First-principles data

PBEsol gives Mg5SSe4 (space group No. 71) a conventional cell volume of 392.7 Å³ and a number of formula units Z of 2. rev-vdW-DF2 gives WTi3SSe7 (space group No. 156) a conventional cell volume of 254.3 Å³ and a number of atoms in the cell of 12.